Calculated properties

Within CHGNet 0.3.0 (machine-learned potential), orthorhombic Sn2MnO4 (Fmmm, orthorhombic) (remark: doubtful: it relaxed to a cell whose proportions differ from the given one's by over 8%) is found to have a cell volume (Z = 4) of 367.9 Å³.